First-principles data

We ran r2SCAN on MoCrP₂ (#44) and found that its net magnetic moment μ is 0.0 μB per atom.
We ran r2SCAN on Ti3Cu2Zn3 (Immm) and found that its net magnetic moment μ is 0.0 μB per atom.
We ran r²SCAN+U on CuTaO₃ (#167) and found that its net magnetic moment μ is 0.0 μB per atom.
We ran r²SCAN+U on HfV4O6 (Pnma) and found that its net magnetic moment μ is 0.0 μB per atom.
When Hf₂Pt₂Co₂ZnGa (#115) (at 3 GPa) is calculated with vdW-DF2, the net magnetic moment μ is 0.3 μB per atom.
When Ti₅Co₄Cu (#123) is calculated with LDA, the net magnetic moment μ is 0.1 μB per atom.
We ran r2SCAN on CsUNpO₆ (#74) and found that its net magnetic moment μ is 0.0 μB per atom.
When NbCoRuRh (#47) is calculated with r2SCAN, the net magnetic moment μ is 0.0 μB per atom.
When NaMnAsO₄ (#82) (spins up-up-down) is calculated with PBEsol+SOC, the net magnetic moment μ is 0.2 μB per atom.
When UCoGa₅ (#123) is calculated with r2SCAN, the net magnetic moment μ is 0.0 μB per atom.
We ran r²SCAN+U on Na2CeScCl8 (P2/m) and found that its net magnetic moment μ is 0.1 μB per atom.
We ran r2SCAN on FeScGaAlN₄ (#139) and found that its net magnetic moment μ is 0.0 μB per atom.
When Mn(CO3)2 (P21/c) is calculated with r²SCAN+U, the net magnetic moment μ is 0.3 μB per atom.
We ran r2SCAN on Ag₂WMoO₆ (#225) and found that its net magnetic moment μ is 0.0 μB per atom.
When RuCo₄Ni₃ (#25) is calculated with r2SCAN, the net magnetic moment μ is 1.3 μB per atom.
When CaSn2GeO7 (Cmcm) is calculated with HSEsol, the net magnetic moment μ is 0.0 μB per atom.
When Th₂Tc₃Co (#12) is calculated with r2SCAN, the net magnetic moment μ is 0.0 μB per atom.
We ran PBEsol+U on SrV₂MoO₈ (#12) (-2.25% biaxial strain in the (010) plane) and found that its net magnetic moment μ is 0.2 μB per atom.
When Nb₅GeSb₂ (#140) is calculated with r²SCAN+rVV10, the net magnetic moment μ is 0.0 μB per atom.
When BaSrFeSbO₆ (#216) is calculated with mBEEF, the net magnetic moment μ is 0.5 μB per atom.
When TaFe6Zn (P4/mmm) is calculated with WC, the net magnetic moment μ is 1.4 μB per atom.
When Lu₃FeCo₂C₃ (#115) is calculated with r2SCAN, the net magnetic moment μ is 0.0 μB per atom.
We ran r²SCAN+U+rVV10 on Rb₂FeCl₄ (#139) and found that its net magnetic moment μ is 0.0 μB per atom.
When Cu₃RuF₈ (#5) is calculated with r2SCAN, the net magnetic moment μ is 0.2 μB per atom.
We ran HSE06 on a CoCu₂Al(112̄0) slab (#160) (3.9 Å film) and found that its net magnetic moment μ is 0.5 μB per atom.
When Pd₂Co₃In₃ (#189) (on the lattice of Pd2Au3In3) is calculated with MGGAC, the net magnetic moment μ is 0.7 μB per atom.
We ran r²SCAN+rVV10 on MnCuZnP₂ (#4) and found that its net magnetic moment μ is 0.0 μB per atom.
We ran r²SCAN+rVV10 on TeF₄ (#19) and found that its net magnetic moment μ is 0.0 μB per atom.
When ZrC₂O₆ (#2) is calculated with r²SCAN+rVV10, the net magnetic moment μ is 0.0 μB per atom.
We ran r²SCAN+rVV10 on Ni₃GaP₃ (#25) and found that its net magnetic moment μ is 0.0 μB per atom.
We ran r²SCAN+rVV10 on CsNbSeS2 (P-1) and found that its net magnetic moment μ is 0.0 μB per atom.
We ran PBEsol on PtCo3 (Pm-3m) (-2.4% biaxial strain in the (110) plane, other dimensions held) and found that its net magnetic moment μ is 1.3 μB per atom.